We ran evGW0@PBEsol on Ge2SiN4 (I-42d, tetragonal) (uniaxial [001] strain of +2%, laterally clamped) and found that its photon energy at which the absorption coefficient reaches 10 μm⁻¹ is 5.818 eV, its optical reflectance for 589 nm light is 13.12 %, its RI at 589 nm is 2.136, its extinction coefficient κ (λ = 589 nm) is 0.000, its RI at 193 nm is 2.632 and its extinction coefficient κ (λ = 193 nm) is 0.241.

We ran r2SCAN+D3(BJ) on AgH4WNTe4 (I-4, tetragonal) and found that its photon energy at which the absorption coefficient reaches 10 μm⁻¹ is 1.077 eV, its optical reflectance for 589 nm light is 34.93 %, its RI at 589 nm is 3.196, its extinction coefficient κ (λ = 589 nm) is 1.429, its RI at 193 nm is 1.834 and its extinction coefficient κ (λ = 193 nm) is 1.639.

We ran HSE06 on calcium orthostannate (Fddd, orthorhombic) (keeping the Sr2SnO4 lattice) and found that its photon energy at which the absorption coefficient reaches 10 μm⁻¹ is 4.518 eV, its optical reflectance for 589 nm light is 8.311 %, its RI at 589 nm is 1.810, its extinction coefficient κ (λ = 589 nm) is 0.000, its RI at 193 nm is 1.846 and its extinction coefficient κ (λ = 193 nm) is 0.687.

We ran PBEsol on NaCuSe (Cmme, orthorhombic) ((001) plane strained biaxially by +2%, remaining dimensions unchanged) and found that its photon energy at which the absorption coefficient reaches 10 μm⁻¹ is 2.817 eV, its optical reflectance for 589 nm light is 21.35 %, its RI at 589 nm is 2.718, its extinction coefficient κ (λ = 589 nm) is 0.020, its RI at 193 nm is 1.460 and its extinction coefficient κ (λ = 193 nm) is 1.367.

We ran PBE0 on Sc6TeO12 (R-3, rhombohedral) (under 12 GPa) and found that its photon energy at which the absorption coefficient reaches 10 μm⁻¹ is 7.289 eV, its optical reflectance for 589 nm light is 10.43 %, its RI at 589 nm is 1.954, its extinction coefficient κ (λ = 589 nm) is 0.000, its RI at 193 nm is 2.352 and its extinction coefficient κ (λ = 193 nm) is 0.001.

We ran r2SCAN on lutetium sulfide (R-3m, rhombohedral) and found that its photon energy at which the absorption coefficient reaches 10 μm⁻¹ is 3.292 eV, its optical reflectance for 589 nm light is 19.92 %, its RI at 589 nm is 2.612, its extinction coefficient κ (λ = 589 nm) is 0.000, its RI at 193 nm is 2.207 and its extinction coefficient κ (λ = 193 nm) is 1.500.

When GaBr2 (C2/m) (at 6 GPa) is calculated with r2SCAN+rVV10, the photon energy at which the absorption coefficient reaches 10 μm⁻¹ is 3.486 eV, the optical reflectance for 589 nm light is 16.45 %, the RI at 589 nm is 2.365, the extinction coefficient κ (λ = 589 nm) is 0.000, the RI at 193 nm is 2.161 and the extinction coefficient κ (λ = 193 nm) is 1.132.

We ran HSE06 on Al2SiO5 (Pnnm, orthorhombic) (under 4 GPa) and found that its photon energy at which the absorption coefficient reaches 10 μm⁻¹ is 8.883 eV, its optical reflectance for 589 nm light is 5.088 %, its RI at 589 nm is 1.583, its extinction coefficient κ (λ = 589 nm) is 0.000, its RI at 193 nm is 1.695 and its extinction coefficient κ (λ = 193 nm) is 0.000. In experiments on Al2SiO5 (andalusite, Pnnm) at ambient pressure, the refractive index is 1.638 (at 589 nm, mean refractive index).

We ran HSE06 on Rb2VSeCl5 (I4mm, tetragonal) (keeping the Rb2NbSeCl5 lattice) and found that its photon energy at which the absorption coefficient reaches 10 μm⁻¹ is 2.519 eV, its optical reflectance for 589 nm light is 15.43 %, its RI at 589 nm is 2.294, its extinction coefficient κ (λ = 589 nm) is 0.006, its RI at 193 nm is 2.029 and its extinction coefficient κ (λ = 193 nm) is 0.328.